{"formula": "monoclinic NiTi3Si3", "sg": "No. 12", "xc": "DFT-r2SCAN", "unit cell volume [Å³]": 395.6, "number of atoms in the cell": 28}
{"formula": "tetragonal ZnTi2Ge", "sg": "No. 139", "xc": "DFT-r2SCAN", "unit cell volume [Å³]": 121.3, "number of formula units Z": 2}
{"formula": "VOF3", "sg": "Pm", "xc": "r2SCAN+rVV10", "unit cell volume [Å³]": 240.8, "number of formula units Z": 4, "volume per atom [Å³]": 12.04}
{"formula": "tetragonal BaO2", "sg": "I4/mmm", "xc": "DFT-PBE", "unit cell volume (6 atoms) [Å³]": 105.9}
{"formula": "Y2In2Al", "sg": "P4/mbm", "xc": "DFT-r2SCAN", "unit cell volume (Z = 2) [Å³]": 253.2, "volume per atom [Å³]": 25.32}
{"formula": "monoclinic Sr4O2IBr3", "sg": "No. 8", "xc": "DFT-PBEsol", "unit cell volume [Å³]": 552.4, "number of formula units Z": 2}
{"formula": "LiCa2BC2", "sg": "P42/mnm", "xc": "DFT-r2SCAN", "unit cell volume [Å³]": 184.7, "number of atoms in the cell": 12, "volume per atom [Å³]": 15.39}
{"formula": "tetragonal Al3InP2As2", "sg": "No. 115", "xc": "PET-OMAD-S (machine-learned potential)", "unit cell volume [Å³]": 182.4, "number of formula units Z": 1, "volume per atom [Å³]": 22.80}
{"formula": "tetragonal Pt2Hf3Mg", "sg": "No. 123", "xc": "DFT-r2SCAN", "unit cell volume (6 atoms) [Å³]": 112.3}
{"formula": "Zr5Ge3", "sg": "P63/mcm", "xc": "DFT-PBE", "unit cell volume [Å³]": 319.8, "number of formula units Z": 2}
{"formula": "PtSi", "sg": "Pm-3m", "xc": "DFT (LDA)", "unit cell volume (2 atoms) [Å³]": 28.06}
{"formula": "face-centered cubic lead", "xc": "DFT-r2SCAN", "unit cell volume (4 atoms) [Å³]": 124.3}
{"formula": "Cs2Pd3S4", "sg": "Fmmm", "xc": "r2SCAN+rVV10", "unit cell volume (Z = 4) [Å³]": 933.1}
{"formula": "hexagonal potassium dichloroargentate", "sg": "No. 186", "xc": "r2SCAN+rVV10", "unit cell volume [Å³]": 199.1, "number of formula units Z": 2}
{"formula": "InAl2N2As", "sg": "P3m1", "xc": "PW91", "unit cell volume (Z = 1) [Å³]": 98.87, "volume per atom [Å³]": 16.48}
{"formula": "monoclinic Te4O4Se3S", "sg": "No. 8", "xc": "HSE06+D3", "unit cell volume [Å³]": 503.3, "number of atoms in the cell": 24}
{"formula": "LiAlH4", "sg": "P21/c", "xc": "DFT-r2SCAN", "unit cell volume [Å³]": 101.4, "number of atoms in the cell": 12, "volume per atom [Å³]": 8.450}
{"formula": "orthorhombic NbScO3", "sg": "No. 29", "xc": "DFT-r2SCAN", "unit cell volume [Å³]": 236.8, "number of atoms in the cell": 20}
{"formula": "cubic potassium niobate", "sg": "No. 221", "xc": "DFT-PBEsol", "unit cell volume [Å³]": 63.33, "number of formula units Z": 1}
{"formula": "orthorhombic Ru2WNbTa2", "sg": "No. 65", "xc": "MACE-MPA-0 (machine-learned potential)", "unit cell volume [Å³]": 195.7, "number of formula units Z": 2}
{"formula": "tetragonal MgNaBN2", "sg": "No. 119", "xc": "DFT-r2SCAN", "unit cell volume [Å³]": 124.2, "number of atoms in the cell": 10}
{"formula": "Ba2AgAu3Ge4", "sg": "P-4m2", "xc": "DFT-r2SCAN", "unit cell volume (Z = 1) [Å³]": 227.9, "volume per atom [Å³]": 22.79}
{"formula": "orthorhombic Bi2Ba2O5", "sg": "No. 46", "xc": "DFT-HSE06", "unit cell volume [Å³]": 712.4, "number of formula units Z": 4}
{"formula": "hexagonal PtNi6Co", "sg": "No. 187", "xc": "DFT-r2SCAN", "unit cell volume [Å³]": 90.16, "number of formula units Z": 1, "volume per atom [Å³]": 11.27}